Crystal & Symmetry & Theory & Result \\
\hline
LaY2ScSb4 & P2/m & r2SCAN+rVV10 & unit cell volume 238.7 Å³; number of atoms in the cell 8 \\
Au11PdBa & C2/m & r²SCAN & unit cell volume (Z = 2) 507.3 Å³ \\
VH2 & I4/mmm & r²SCAN & volume of the unit cell (Z = 2) 39.66 Å³; volume per atom 6.610 Å³ \\
GaCsF4 & P4/mmm & r²SCAN & volume of the unit cell 97.11 Å³; number of atoms in the cell 6 \\
Ir2VTi3 & Pmmm & r²SCAN & unit-cell volume 89.70 Å³; number of atoms in the cell 6 \\
Al2PtRu & P4/mmm & r²SCAN & unit cell volume (4 atoms) 54.72 Å³; volume per atom 13.68 Å³ \\
Al4GaAs5 & Imm2 & r²SCAN & cell volume V 457.2 Å³; number of formula units Z 2; volume per atom 22.86 Å³ \\
FeBa3Sb3 & Cmce & GGA-PBE & unit cell volume 2143 Å³; number of atoms in the cell 56 \\